[r²SCAN] EuSnZn (space group P63/mmc): volume of the unit cell = 157.0 Å³, number of atoms in the cell = 6
[LDA] CN2Zr3 (space group P-3m1): volume of the unit cell = 71.70 Å³, number of formula units Z = 1, volume per atom = 11.95 Å³